According to HSE06 with spin–orbit coupling, AgCuZnSnTe4 [I-4, #82] has a undoped conductivity over relaxation time (300 K) of 0.0081 ×10¹⁸ per Ω m s, a undoped conductivity over relaxation time (600 K) of 0.30 ×10¹⁸ per Ω m s and a undoped conductivity over relaxation time (900 K) of 1.3 ×10¹⁸ per Ω m s.

At the r2SCAN with spin–orbit coupling level, Cs2LiVS4 [Fddd, #70] shows a undoped conductivity over relaxation time (900 K) of 7.1e-05 ×10¹⁸ per Ω m s.

At the r2SCAN with spin–orbit coupling level, Cu2SiSe3 [Cmc2_1, #36] (remark: The undoped crystal's own electrons and holes change the coefficient by 10 μV/K or more up to 10¹⁸ per cm³ at 900 K, and the second set's often at heavier doping and lower temperature too. Those values hang on the gap, and on giving electrons and holes the same relaxation time. r2SCAN usually makes a gap too narrow. HSE06 gives these bands a gap of 1.68 eV) shows a undoped conductivity over relaxation time (a, 600 K) of 0.00069 ×10¹⁸ per Ω m s, a undoped conductivity over relaxation time (a, 900 K) of 0.026 ×10¹⁸ per Ω m s, a undoped conductivity over relaxation time (b, 600 K) of 0.00063 ×10¹⁸ per Ω m s, a undoped conductivity over relaxation time (b, 900 K) of 0.025 ×10¹⁸ per Ω m s, a undoped conductivity over relaxation time (c, 600 K) of 0.0011 ×10¹⁸ per Ω m s and a undoped conductivity over relaxation time (c, 900 K) of 0.042 ×10¹⁸ per Ω m s.

At the HSE06 with spin–orbit coupling level, Ag3PO4 (silver(I) phosphate) [P-43n, #218] shows a undoped conductivity over relaxation time (900 K) of 0.00017 ×10¹⁸ per Ω m s.

At the HSE06 with spin–orbit coupling level, 1T-hafnium disulphide shows a undoped conductivity over relaxation time (a, 900 K) of 0.00024 ×10¹⁸ per Ω m s and a undoped conductivity over relaxation time (c, 900 K) of 0.00020 ×10¹⁸ per Ω m s.

At the r2SCAN with spin–orbit coupling level, Ag2HgSiS4 [I-42m, #121] (remark: The undoped crystal's own electrons and holes change the coefficient by 10 μV/K or more up to 10¹⁹ per cm³ at 900 K, and the second set's often at heavier doping and lower temperature too. Those values hang on the gap, and on giving electrons and holes the same relaxation time. r2SCAN usually makes a gap too narrow. HSE06 gives these bands a gap of 1.53 eV) shows a undoped conductivity over relaxation time (600 K) of 0.0028 ×10¹⁸ per Ω m s and a undoped conductivity over relaxation time (900 K) of 0.065 ×10¹⁸ per Ω m s.

At the r2SCAN with spin–orbit coupling level, HfSe3 (hafnium triselenide) [P2_1/m, #11] (remark: The undoped crystal's own electrons and holes change the coefficient by 10 μV/K or more up to 10¹⁹ per cm³ at 600 K and up to 10²⁰ at 900 K, and the second set's often at heavier doping and lower temperature too. Those values, of which some even have their sign reversed, hang on the gap, and on giving electrons and holes the same relaxation time. r2SCAN usually makes a gap too narrow. HSE06 gives these bands a gap of 0.79 eV) shows a undoped conductivity over relaxation time (third, 300 K) of 0.00016 ×10¹⁸ per Ω m s, a undoped conductivity over relaxation time (third, 600 K) of 0.019 ×10¹⁸ per Ω m s and a undoped conductivity over relaxation time (third, 900 K) of 0.11 ×10¹⁸ per Ω m s.

At the r2SCAN with spin–orbit coupling level, Cd5Te4Se [P3m1, #156] (remark: The undoped crystal's own electrons and holes change the coefficient by 10 μV/K or more up to 10¹⁹ per cm³ at 900 K, and the second set's often at heavier doping and lower temperature too. Those values hang on the gap, and on giving electrons and holes the same relaxation time. r2SCAN usually makes a gap too narrow. HSE06 gives these bands a gap of 0.89 eV) shows a undoped conductivity over relaxation time (a, 300 K) of 1.7e-05 ×10¹⁸ per Ω m s, a undoped conductivity over relaxation time (a, 600 K) of 0.0098 ×10¹⁸ per Ω m s and a undoped conductivity over relaxation time (a, 900 K) of 0.11 ×10¹⁸ per Ω m s.